Computed values

We ran r2SCAN on Nb₆CuCd in Pm-3, #200 and found that its unit cell volume (8 atoms) is 140.0 Å³.